NaN3 (sodium azide) (I4/mcm); r2SCAN meta-GGA; conventional cell volume 198.9 Å³; number of formula units Z 4; volume per atom 12.43 Å³
ScTiNi4Ga2 (P-6m2); r2SCAN meta-GGA; unit-cell volume 109.1 Å³; number of atoms in the cell 8; volume per atom 13.64 Å³
GaSbCl6 (P21/c); r²SCAN+rVV10; volume of the conventional unit cell (32 atoms) 910.1 Å³
PtP2S6 (C2); r²SCAN+rVV10; unit cell volume (18 atoms) 372.2 Å³
Mg5In (R32); MS0; cell volume V (hexagonal axes) 405.6 Å³; number of formula units Z 3; volume per atom 22.54 Å³
NiSbO4 (Cmmm); r2SCAN meta-GGA; conventional cell volume (Z = 2) 125.4 Å³
AuCoO2 (R-3m); PET-OMat-S (machine-learned potential); cell volume V (hexagonal axes, Z = 3) 134.4 Å³
hcp Rb (P63/mmc); r²SCAN+rVV10; cell volume V 185.2 Å³; number of atoms in the cell 2; volume per atom 92.62 Å³
FeSc3O6 (P1); r²SCAN+U; volume of the conventional unit cell (80 atoms) 923.2 Å³; volume per atom 11.54 Å³
C10H7Br2NO3S (P-1); r²SCAN+D3(BJ); unit cell volume (48 atoms) 597.3 Å³; volume per atom 12.44 Å³
Pd3Rh4PtAg4 (Cm); GGA-PBEsol; cell volume V (24 atoms) 356.5 Å³
GaAl3N3As (Pm); r2SCAN meta-GGA; volume of the unit cell (8 atoms) 105.1 Å³; volume per atom 13.14 Å³
FeCo (Pmma); PET-OMat-S (machine-learned potential); volume of the conventional unit cell 40.35 Å³; number of formula units Z 2
Cs2CuAsCl6 (Fm-3m); r2SCAN meta-GGA; volume of the conventional unit cell (40 atoms) 1043 Å³
NaLu3Ni2Ge6 (P6/mmm); r2SCAN meta-GGA; volume of the unit cell (12 atoms) 229.0 Å³
Zr3Ti3Ge2Sb (P-62m); HSE06 hybrid DFT; unit cell volume 168.7 Å³; number of atoms in the cell 9